{"compound": "half-Heusler FeVSb", "method": "DFT-r2SCAN", "ε1 at 633 nm": 14, "Im(ε) at 633 nm": 14}
{"compound": "intermetallic Pd3Pt4Al2", "space_group": "C2/m", "method": "DFT-r2SCAN", "bulk elastic modulus [GPa]": 217}
{"compound": "CoZr31N32 (cobalt zirconium nitride)", "space_group": "Pm-3m", "method": "DFT-r2SCAN", "enthalpy of formation [eV/atom]": -1.88}
{"compound": "Ho2SbO2(001) slab", "space_group": "I4/mmm", "system": "half a layer of Sb termination above Ho", "method": "DFT-r2SCAN", "E_surf [J/m²]": 1.12}
{"compound": "Sc2S3 (scandium sulfide)", "space_group": "Pnma", "method": "DFT-r2SCAN", "enthalpy of formation [eV/atom]": -2.10, "experiment": "Sc2S3 (Fddd): formation enthalpy = -1171.5 kJ/mol, or -2.4284 eV/atom (298 K)"}
{"compound": "KLiSO4", "space_group": "P63", "method": "DFT-r2SCAN", "nearest-neighbour S–O distance [Å]": 1.48, "nearest-neighbour Li–O distance [Å]": 1.91, "nearest-neighbour K–O distance [Å]": 2.84}
{"compound": "ScHf2N3", "space_group": "P-3m1", "system": "(10-13) surface", "method": "DFT-r2SCAN", "E_surf [J/m²]": 1.96}
{"compound": "C3H7NNiO7", "space_group": "P2_12_12_1", "method": "r2SCAN+U+rVV10", "hole effective mass along the b axis [m_e]": 13, "effective hole mass parallel to a [m_e]": 26, "hole effective mass along [001] [m_e]": 27}
{"compound": "rhombohedral TiBaO3", "system": "lanthanum-on-titanium substitution (LaTi)", "method": "r2SCAN with HSE06 band edges", "remark": "further charges may be stable", "number of unpaired spins in charge state 0": 1, "number of unpaired spins in charge state -1": 0.00}
{"compound": "C11H13BrO3", "space_group": "C2", "method": "r2SCAN+rVV10", "average electron effective mass [m_e]": 5.20}
{"compound": "Ba2RhN2 (barium rhodium nitride)", "space_group": "I4/mmm", "method": "DFT-r2SCAN", "unscreened Drude plasma energy [eV]": 1.34, "ħω of the lowest plasmon [eV]": 0.60, "spectral width of the transmission window above the plasmon [eV]": 0.49, "opaque-surface solar absorptance α_sol [%]": 71, "average imaginary part of the interband relative permittivity (800–2500 nm)": 3.2}
{"compound": "SrMn2N3 (strontium manganese nitride)", "space_group": "Cmcm", "system": "biaxially strained by -2.25% in the (010) plane", "method": "DFT-r2SCAN", "maximum first-shell bond length around manganese [Å]": 1.917, "lattice strain Δd/d0 of the (010) planes [%]": 2.577}
{"compound": "LaYAlSi (lanthanum yttrium aluminum silicide)", "space_group": "Amm2", "method": "DFT-r2SCAN", "slope of ln(magnetic moment) vs. ln(volume)": 2.17, "bulk modulus B [GPa]": 65.9}
{"compound": "intermetallic BaMg6Zn2", "space_group": "P4/mmm", "method": "DFT-r2SCAN", "elastic tensor component C11 [GPa]": 61.0, "elastic tensor component C12 [GPa]": 20.5, "elastic tensor component C13 [GPa]": 33.3, "elastic tensor component C33 [GPa]": 39.6, "elastic tensor component C44 [GPa]": 37.3, "elastic tensor component C66 [GPa]": 22.4}
{"compound": "PtTe2", "space_group": "P-3m1", "system": "-2.4% biaxial strain in the (0001) plane, other dimensions held", "method": "rev-vdW-DF2", "remark": "without LO-TO splitting", "highest optical phonon frequency at Γ [1/cm]": 176}
{"compound": "LaZn3P3", "space_group": "P63/m", "method": "DFT-HSE06", "high-frequency relative permittivity": 9.80, "RI": 3.13, "refractive index anisotropy (Δn)": 0.196, "electronic zero-frequency reflectivity R(0)": 0.266, "electronic part of the polarisability (αel) [Å³ per formula unit]": 28.0}
{"compound": "intermetallic Mg2Pd5Ag3Au2", "space_group": "Cm", "method": "DFT-r2SCAN", "d_min(Au–first shell) [Å]": 2.781, "maximum first-shell bond length around gold [Å]": 2.864}
{"compound": "FrEuSiS4", "space_group": "P212121", "method": "r2SCAN+rVV10", "average volume of francium atoms by Bader partitioning [Å³]": 42.9, "average volume of europium atoms by Bader partitioning [Å³]": 18.0, "average volume of silicon atoms by Bader partitioning [Å³]": 5.4, "average volume of sulfur atoms by Bader partitioning [Å³]": 32.3}
{"compound": "CsLaO2 (cesium lanthanum oxide)", "space_group": "R-3m", "method": "DFT-r2SCAN", "average electron effective mass [m_e]": 0.52}
{"compound": "GaBa2SiP", "space_group": "P2_1/m", "method": "r2SCAN+rVV10", "elastic tensor component C11 [GPa]": 43.7, "elastic tensor component C12 [GPa]": 15.4, "elastic tensor component C13 [GPa]": 26.2, "elastic tensor component C22 [GPa]": 88.5, "elastic tensor component C23 [GPa]": 19.8, "elastic tensor component C33 [GPa]": 58.5}
{"compound": "Li4Ca3Mn2N6 (lithium calcium manganese nitride)", "space_group": "C2/m", "method": "r2SCAN with spin–orbit coupling", "MAE density [MJ/m³]": 0.068, "magnetic anisotropy energy (MAE) [meV per magnetic atom]": 0.036}
{"compound": "Ca3SiO", "space_group": "Imma", "system": "calcium interstitial (Ca_i), in the growth environment that most promotes this defect", "method": "r2SCAN with HSE06 band edges", "remark": "further charges may be stable", "defect formation energy at mid-gap [eV]": 4.38}
{"compound": "ordered Mo0.5W0.5", "space_group": "P4/nmm", "system": "superlattice with a 4 + 4 repeat", "method": "OFR2", "density of states within about 0.4 eV of the Fermi energy [states/eV per atom]": 0.565}
{"compound": "VSi2 on Si(001), with segregated Ga", "method": "DFT-r2SCAN", "interface energy [J/m²]": 1.67}
{"compound": "ErRhSi (erbium rhodium silicide)", "space_group": "Pnma", "method": "DFT-r2SCAN", "remark": "without LO-TO splitting", "highest optical phonon frequency at Γ [1/cm]": 337}
{"compound": "UPdAs2", "space_group": "P4/nmm", "method": "DFT-PBEsol", "resistivity ρ at 300 K [μΩ·cm]": 37.0}
{"compound": "Ca2GaGe3 (calcium gallium germanide)", "space_group": "Fmmm", "method": "DFT-r2SCAN", "theoretical bandgap energy [eV]": 0.00}
{"compound": "Ba5Hf4O13", "space_group": "I4/mmm", "system": "-2% uniaxial strain along [001]", "method": "DFT-r2SCAN", "mean atomic volume [A^3/atom]": 15.0}
{"compound": "CoGa2S4 (cobalt gallium sulfide)", "space_group": "P-3m1", "method": "rVV10+SOC", "density of states within about 0.2 eV of the Fermi energy [states/eV per atom]": 0.242, "maximum atom-resolved spin moment [μB]": 0.915, "largest orbital moment magnitude on any atom [μB]": 0.043}
{"compound": "Cu2Co3O8", "space_group": "P-1", "method": "r2SCAN+U", "E_above_hull [meV per atom]": 116, "crystallographic density Dx [g/cm^3]": 6.10}
{"compound": "La2ZrO5 (lanthanum zirconium oxide)", "space_group": "Pnma", "system": "holes", "method": "r2SCAN with spin–orbit coupling", "600 K Seebeck coefficient when doped to 1e+18 carriers per cubic centimeter [μV/K]": 763, "600 K Seebeck coefficient when doped to 1e+19 carriers per cubic centimeter [μV/K]": 565, "600 K Seebeck coefficient when doped to 1e+20 carriers per cubic centimeter [μV/K]": 367, "600 K Seebeck coefficient when doped to 1e+21 carriers per cubic centimeter [μV/K]": 171}
{"compound": "TlLaS2 (thallium lanthanum sulfide)", "space_group": "R-3m", "method": "r2SCAN+rVV10", "enthalpy of formation [eV/atom]": -1.74}